Computed values

IrCr<sub>2</sub>BiO<sub>8</sub> [Cmmm] was studied in PBEsol, where its magnetic moment equals 3.57 μB/formula unit.
TiGe<sub>3</sub>O<sub>8</sub> [Cmmm] was studied in HSE06, where its magnetic moment equals 0.00 μB/formula unit.
Within LDA, AgFeO2 [Cmcm] is found to have a magnetic moment of 0.00 μB/formula unit.
Within r²SCAN, D019 YAl3 [P63/mmc] is found to have a magnetic moment of 0.00 μB/formula unit.
Within HSE06, In<sub>2</sub>MnHf<sub>2</sub>S<sub>6</sub> [C2/m] (remark: another spin order may be lower) is found to have a magnetic moment of 5.00 μB/formula unit.
Within r²SCAN, FeIr4 [R-3m] (remark: another spin order may be lower) is found to have a magnetic moment of 3.12 μB/formula unit.
Within r²SCAN, Al4SiC2 [Fd-3m] is found to have a magnetic moment of 0.00 μB/formula unit.
Sr<sub>2</sub>CaP<sub>2</sub> [Cmc2<sub>1</sub>] was studied in r2SCAN+rVV10, where its magnetic moment equals 0.00 μB/formula unit.
L12 CrNi<sub>3</sub> was studied in v2-sregTM, where its magnetic moment equals 2.24 μB/formula unit.
Fe<sub>2</sub>VO<sub>5</sub> [P-1] was studied in r²SCAN, where its magnetic moment equals 0.00 μB/formula unit.
Sc<sub>2</sub>InN<sub>2</sub> [Pmmn] was studied in r²SCAN, where its magnetic moment equals 0.00 μB/formula unit.
Co<sub>2</sub>Ag<sub>3</sub>Cu [P3m1] was studied in HSE06 (remark: another spin order may be lower), where its magnetic moment equals 3.95 μB/formula unit.
Within r2SCAN+U, Na-ordered P2-NaCo2O4 [Pmmn] is found to have a magnetic moment of 0.00 μB/formula unit.
Within r2SCAN+U, Sr<sub>2</sub>CoFeO<sub>6</sub> [I4/mmm] is found to have a magnetic moment of 7.01 μB/formula unit.
Ta<sub>17</sub>Se<sub>3</sub>S<sub>4</sub> [P4/nmm] was studied in r2SCAN+rVV10, where its magnetic moment equals 0.00 μB/formula unit.
Ca3Fe2O5 [Immm] was studied in r²SCAN (remark: doubtful: two programs disagree under PBEsol; another spin order may be lower), where its magnetic moment equals 7.05 μB/formula unit.
Within r²SCAN, Nb<sub>5</sub>AlSn<sub>3</sub> [Cmcm] is found to have a magnetic moment of 0.00 μB/formula unit.
Within r2SCAN+U, Cs2NaPu3O12 [R-3m] is found to have a magnetic moment of 1.00 μB/formula unit.
Within r²SCAN, ScCrF<sub>6</sub> [Fm-3m] (remark: the magnetic order is undecided) is found to have a magnetic moment of 3.00 μB/formula unit.
Within r²SCAN, NiIr<sub>3</sub>O<sub>6</sub> [P2/m] is found to have a magnetic moment of 1.59 μB/formula unit.
LiRhF<sub>6</sub> [R-3] was studied in r²SCAN (remark: other calculations of this phase find no net moment), where its magnetic moment equals 2.0 μB/formula unit.
KBi<sub>2</sub>O<sub>3</sub>Cl [P6mm] was studied in r2SCAN+rVV10, where its magnetic moment equals 0.00 μB/formula unit.
Within r2SCAN+U, TaMoO<sub>5</sub> [C2/c] is found to have a magnetic moment of 1.00 μB/formula unit.
Within r²SCAN, Al7O9 [P21/m] is found to have a magnetic moment of 0.00 μB/formula unit.
Within r²SCAN, CuMn6AsTe5 [Amm2] is found to have a magnetic moment of 0.00 μB/formula unit.
Within r²SCAN, Y<sub>3</sub>Ga<sub>2</sub>As<sub>2</sub> [R-3m] is found to have a magnetic moment of 0.00 μB/formula unit.
Within PBE+U, Li<sub>5</sub>Fe<sub>7</sub>O<sub>12</sub> [C2] is found to have a magnetic moment of 13.01 μB/formula unit.
Within PBEsol, Co3PtNi4 [P4/mmm] is found to have a magnetic moment of 7.81 μB/formula unit.
CsSc<sub>10</sub>Hf<sub>4</sub>Te<sub>24</sub> [C2/m] was studied in PBEsol, where its magnetic moment equals 0.00 μB/formula unit.
Fe<sub>4</sub>AlGeO<sub>8</sub> [F-43m] was studied in LDA (remark: another spin order may be lower), where its magnetic moment equals 17.00 μB/formula unit.
Mg3FeO4 [Cmmm] was studied in LDA (remark: not the ground state), where its magnetic moment equals 0.00 μB/formula unit.
Sc<sub>5</sub>Mg<sub>4</sub>Ti [P4/mmm] was studied in r²SCAN, where its magnetic moment equals 0.00 μB/formula unit.